ilmenite-type SnCaO3, -1% strain applied along the [11-20] axis by CAM-B3LYP (remark: without LO-TO splitting) => top optical phonon 647 cm-1
orthorhombic-I HfO2 by r2SCAN => calculated band gap 4.83 eV; vs measured: HfO2 (phase not stated): band gap = 5.6 eV